DFT results

Q: What does DFT (PBEsol) give for Mo3Nb2Ta [No. 35]?
A: The unit cell volume (12 atoms) is 196.3 Å³ and the volume per atom is 16.36 Å³.

Task: estimate the DFT (r2SCAN) result for CoNiP4W2 [No. 164].
Answer: cell volume 105.8 Å³, number of atoms in the cell 8 and volume per atom 13.23 Å³

Q: What does DFT (PBE) give for 3C-carborundum [No. 216]?
A: The unit cell volume is 85.08 Å³, the number of atoms in the cell is 8 and the volume per atom is 10.63 Å³.

Q: What does optB88-vdW give for SiTaZn2 [No. 123]?
A: The unit cell volume is 59.95 Å³ and the number of atoms in the cell is 4.